First-principles data

r2SCAN+U+rVV10 predicts that TiCl3 [C2/c] has an energy of formation of -1.90 eV per atom. Experiment gives TiCl3 (phase not stated) a formation enthalpy of -172.4 kcal/mol, or -1.869 eV/atom (298 K, reaction calorimetry).
a dielectric-dependent hybrid + spin-orbit coupling predicts that β-Al0.75Ga1.25O3/β-Al1.5In0.5O3 on β-AlIn0.25Ga0.75O3(001) has an electron barrier from the first layer into the second of 0.167 eV, a theoretical first layer's gap of 5.803 eV and a theoretical second layer's gap of 6.125 eV.
HSE06 gives C<sub>20</sub>H<sub>13</sub>N<sub>3</sub>OS [P-1, triclinic] a theoretical least direct gap of 2.31 eV and a theoretical band gap with spin-orbit coupling of 2.28 eV.
r2SCAN gives Cu1 Ir1 O4 [Cmmm, orthorhombic] a shear modulus of 82 GPa and a Young's modulus of 217 GPa.
r2SCAN gives Sc4Al3 [P6/mmm] a volume of 20.2 Å³ per atom.
r2SCAN gives Ba7 Pt5 [C2/m, monoclinic] a resistivity times mean free path along worst axis of 45.9 ×10⁻¹⁶ Ω m².
PBE gives Br1 Cd1 Hg1 S1 [Cmmm, orthorhombic] a lattice constant a of 9.811 Å, a lattice constant b of 17.677 Å and a lattice constant c of 5.442 Å.
HSE06 predicts that a pair made of a zinc monovacancy and a nitrogen-on-tellurium substitution in zinc-blende ZnTe (remark: N_Te–v_Zn(+2) can rearrange into a lower defect; the host may rearrange around N_Te–v_Zn(+2); N_Te–v_Zn can rearrange into a lower defect) has a binding energy (positive if they attract) (Fermi level at the valence band's top) of 0.63 eV.
r2SCAN+rVV10 shifted to the HSE06 gap gives C<sub>6</sub>H<sub>9</sub>N<sub>3</sub>O<sub>5</sub> [P-1, triclinic] a refractive index at long wavelengths of 1.69, an electronic permittivity of 2.86, a refractive index at 589 nm of 1.73, a birefringence at long wavelengths of 0.393, a birefringence at 589 nm of 0.430 and a Abbe number of 26.
r2SCAN predicts that Y<sub>2</sub>GeO<sub>5</sub> (yttrium oxyorthogermanate) [C2/c, monoclinic] (remark: without LO-TO splitting) has a top optical phonon of 821 cm⁻¹.
PBEsol predicts that H2 Rh1 Ta2 [I4/mmm, tetragonal] has a shear modulus of 91 GPa and a Young's modulus of 244 GPa.
r2SCAN predicts that a (110) film of VCoAs (about 8 Å thick (on the ordered crystal's own axes)) (remark: doubtful) has a net moment of 0.33 μB per atom.
HSE06 predicts that Bi1 Ca1 O6 Sm1 Sr1 [Pc, monoclinic] (remark: 4f levels left out) has a theoretical least direct gap of 4.13 eV.
r2SCAN gives Ce2 N6 Nb1 W1 [P2<sub>1</sub>/c, monoclinic] a mean Bader basin volume (Ce) of 16.0 Å³, a mean Bader basin volume (Nb) of 9.6 Å³, a mean Bader basin volume (W) of 9.6 Å³ and a mean Bader basin volume (N) of 12.2 Å³.
r2SCAN+rVV10 predicts that As1 Bi1 Se3 [P2<sub>1</sub>/m, monoclinic] (remark: elastically unstable) has an elastic constant (C11) of 28.7 GPa, an elastic constant (C12) of 8.9 GPa, an elastic constant (C13) of 18.6 GPa, an elastic constant (C22) of 33.3 GPa, an elastic constant (C23) of 11.8 GPa and an elastic constant (C33) of 55.0 GPa.
r2SCAN predicts that La2 O9 Si3 [C2/m, monoclinic] has an elastic constant (C44) of 74.3 GPa, an elastic constant (C55) of 91.4 GPa, an elastic constant (C66) of 94.4 GPa, an elastic constant (C15) of -34.4 GPa, an elastic constant (C25) of -1.0 GPa and an elastic constant (C35) of -19.4 GPa.
r2SCAN+rVV10 gives K4CuAgSb2 [C2/m] a hole mass (at 18° from [101]) of 1.6 m_e, a hole mass (along b) of 2.0 m_e and a hole mass (at 3° from [10−1]) of 2.5 m_e.
r2SCAN with HSE06 band edges predicts that sulfur on the germanium site in Ag2 Be1 Ge1 S4 [I-4, tetragonal] has a transition level above valence band (-1/-2) of 1.90 eV and a transition level below conduction band (-1/-2) of 0.75 eV.
r2SCAN+rVV10 predicts that cubic LaPt<sub>2</sub> (111) grown on cubic Ar (111) has a shortest distance across of 3.56 Å and an interface dipole of 0.58 eV.
PBEsol gives Ga1 Nb1 [Cmcm, orthorhombic] (ε<sub>biax</sub> = -1.5% in the (010) plane, all other strains zero) a lowest optical phonon at the zone centre (negative if imaginary) of 96.83 cm⁻¹.
r2SCAN gives Al1 Nb1 Ni4 [F-43m, cubic] an energy of formation of -0.30 eV per atom.
r2SCAN+rVV10 gives C18H18ClFeN [P-1] an electrons per atom (filled shells, C 2p) of 2.8, a band centre from the valence band top (filled shells, C 2p) of -5.41 eV, an electrons per atom (filled shells, Cl 3p) of 5.1 and a band centre from the valence band top (filled shells, Cl 3p) of -4.18 eV.
QSGW predicts that Cu<sub>3</sub>VSe<sub>4</sub> (copper vanadium selenide) [P-43m, cubic] has a theoretical band gap of 1.63 eV.
r2SCAN predicts that Li<sub>2</sub>IrF<sub>6</sub> (dilithium hexafluoroiridate) [P4<sub>2</sub>/mnm, tetragonal] has a volume of 10.8 Å³ per atom.